First-principles data

Within r²SCAN, Co4Ni3 (P63/m, hexagonal) is found to have an energy above the ground-state hull of 30 meV/atom, a cohesive energy of 4.69 eV per atom, an electronic DOS g(EF) of 0.73 per eV per atom, a band-structure Sommerfeld coefficient γ_band of 12.11 mJ/(mol K²) and a volumetric mass density of 9.22 g/cm^3. BaMgPd2Zn2 (P-3m1) was studied in r²SCAN, where its energy above the ground-state hull equals 20 meV/atom, its cohesive energy equals 3.02 eV per atom, its electronic DOS g(EF) equals 0.44 per eV per atom, its band-structure Sommerfeld coefficient γ_band equals 6.30 mJ/(mol K²) and its volumetric mass density equals 6.51 g/cm^3.